When Cs$_2$NaCrI$_6$ in P$\bar{3}$m1 is calculated with DFT (r2SCAN), the unit cell volume is 436.2 Å³ and the number of formula units Z is 1.
When RhSn$_4$ in I4$_1$/acd is calculated with DFT (r2SCAN), the conventional cell volume (Z = 8) is 928.8 Å³ and the volume per atom is 23.22 Å³.
When InAsS$_3$ in C2/m is calculated with PET-OMAD-S+D3(BJ) (machine-learned potential), the volume of the conventional unit cell (20 atoms) is 414.6 Å³.
When cubic Laves phase LuCo2 in Fd-3m is calculated with DFT (r2SCAN), the unit-cell volume is 350.6 Å³ and the number of atoms in the cell is 24.
We ran r²SCAN+D4 on As$_2$O$_3$ in P2$_1$ and found that its unit cell volume is 322.4 Å³ and its number of formula units Z is 4.
We ran optB86b-vdW on Lu3PtTeI2 in R3m and found that its volume of the unit cell (hexagonal axes, Z = 3) is 614.7 Å³.
We ran DFT (r2SCAN) on Sc$_3$CoNi$_2$Sb$_3$ in P3m1 and found that its unit cell volume (Z = 1) is 168.2 Å³.
We ran r²SCAN+rVV10 on FeCrTe$_5$ in Cmcm and found that its volume of the unit cell (28 atoms) is 790.7 Å³.
When 3R-WSe$_2$ is calculated with PBE+D3(BJ), the cell volume V (hexagonal axes, 9 atoms) is 179.0 Å³ and the volume per atom is 19.88 Å³.
When Y$_3$Fe$_2$B$_2$N$_3$ in I4/mmm is calculated with PET-OMat-S (machine-learned potential), the unit cell volume is 243.9 Å³, the number of atoms in the cell is 20 and the volume per atom is 12.19 Å³.
When Ag2GeS2Te in Imm2 is calculated with DFT (LDA), the cell volume (12 atoms) is 285.0 Å³.
We ran r²SCAN+rVV10 on BiSbSe2Te in P3m1 and found that its unit cell volume is 152.5 Å³ and its number of atoms in the cell is 5.
When NaLa$_2$PaS$_6$ in R3 is calculated with r²SCAN+rVV10, the conventional cell volume (hexagonal axes, 30 atoms) is 813.3 Å³.
We ran PBE+D3(BJ) on LiInO2 in P4/nmm and found that its volume of the unit cell is 92.43 Å³, its number of atoms in the cell is 8 and its volume per atom is 11.55 Å³.
We ran DFT (r2SCAN) on BaSrHfTiO$_6$ in Pmm2 and found that its unit cell volume is 134.2 Å³ and its number of formula units Z is 1.
When C9H3N3 in P21 is calculated with r²SCAN+rVV10, the cell volume (Z = 2) is 383.1 Å³ and the volume per atom is 12.77 Å³.
When Ni$_5$Ge$_2$ in P6$_3$cm is calculated with DFT (r2SCAN), the cell volume V is 482.2 Å³ and the number of formula units Z is 6.
When Hf2CN in Pmmn is calculated with optB88-vdW, the volume of the conventional unit cell is 96.88 Å³ and the number of formula units Z is 2.
We ran DFT (r2SCAN) on LiNbO3-type LiTaO$_3$ and found that its unit cell volume (hexagonal axes, 30 atoms) is 315.5 Å³ and its volume per atom is 10.52 Å³.
When Hg$_4$SSe$_2$Te in Pmm2 is calculated with MACE-MPA-0 (machine-learned potential), the unit cell volume (8 atoms) is 252.2 Å³.
When Fe2CoP6 in P2/m is calculated with DFT (r2SCAN), the unit cell volume is 229.0 Å³ and the number of atoms in the cell is 18.
When Y$_2$Mg$_3$Ag$_2$ in C2/m is calculated with DFT (r2SCAN), the conventional cell volume (14 atoms) is 326.3 Å³.
We ran SevenNet-0 (machine-learned potential) on BaCaSn2O6 in Amm2 and found that its unit cell volume (20 atoms) is 281.8 Å³.
When Zr$_2$CoNiBi$_2$ in P$\bar{4}$m2 is calculated with DFT (r2SCAN), the cell volume is 119.8 Å³, the number of atoms in the cell is 6 and the volume per atom is 19.97 Å³.